Computed values

CaC2 in I4/mmm, +2.4% biaxial strain parallel to (100), zero out-of-plane strain / PBEsol / mean nearest-neighbour distance: 1.714 Å / shortest Ca nearest-neighbour distance: 2.611 Å / distance from Ca to its farthest first-shell neighbor: 2.805 Å
B1 LaTe, -4.5% biaxial strain parallel to (111), zero out-of-plane strain / PBEsol / mean nearest-neighbour distance: 3.100 Å / shortest La nearest-neighbour distance: 3.100 Å / distance from La to its farthest first-shell neighbor: 3.100 Å
TiSiSe in P4/nmm, at the lattice parameters of HfSiSe / PBEsol / mean nearest-neighbour distance: 2.646 Å / ⟨d⟩ from the Ti site to its 9 NNs: 2.765 Å
tetragonal BaO2 in I4/mmm, +2.4% biaxial strain in the (001) plane, other dimensions held / PBEsol / mean nearest-neighbour distance: 1.865 Å / distance from Ba to its farthest first-shell neighbor: 2.831 Å